Simulation summary

When La3 O24 Y13 in C2 is calculated with r2SCAN, the elastic constant C46 is -0.6 GPa.
We ran r2SCAN on Hf2CrSi2 in C2/m and found that its volume is 16.4 Å3/atom.
When Ga1 La2 Rh3 in R-3m is calculated with revTPSS, the mass density is 9.79 g/cm^3 and the DOS at E_F is 0.41 per eV per atom.
We ran r2SCAN on Nb1 Ni1 P1 Ta1 in P2_1/m and found that its volume is 14.3 Å3/atom.
When glassy ITO (Sn:In = 61:39) is calculated with r2SCAN+rVV10 (remark: a learned potential made the glass), the ρ is 6.764 g/cm^3, the Young's modulus of elasticity is 122.100 GPa, the avg. CN of cations is 5.829, the average bond length is 2.102 Å and the energy of formation from the elements is -1.772 eV atom⁻¹.
When S_N in Hf3 N2 O3 in Cmcm is calculated with r2SCAN with HSE06 band edges, the trap level E_t − E_v (1+/1−) is 3.43 eV, the trap level E_t − E_v (1−/2−) is 4.13 eV and the trap level E_t − E_v (2−/3−) is 4.41 eV.
We ran r2SCAN, against HSE06's band edges on Ni_i in Ba1 O4 Sn3 in P-62c and found that its donor level below the CBM is 1.51 eV, its defect acceptor level above the valence band edge is 2.05 eV and its ionisation energy of the defect's deepest level with respect to the closer band edge is 1.05 eV.
When Cl8 Cu2 K1 Ti1 in P-1 is calculated with r2SCAN+U+rVV10, the hull distance is 46 meV per atom and the mass density is 2.81 g/cm^3.